First-principles data

crystal; symmetry; functional; result
PbRu2O6; P-31m; HSE12s; "unit cell volume 117.7 Å³; number of atoms in the cell 9; volume per atom 13.07 Å³"
Li3Sr2HgSb4; P-4m2; r2SCAN+rVV10; "cell volume (Z = 1) 251.9 Å³; volume per atom 25.19 Å³"
lanthanum tantalate; P2/c; r²SCAN; "cell volume V 165.7 Å³; number of formula units Z 2"
Al₄Pt₅PdCa₂; Cmmm; HSE; "unit cell volume (Z = 2) 423.7 Å³; volume per atom 17.66 Å³"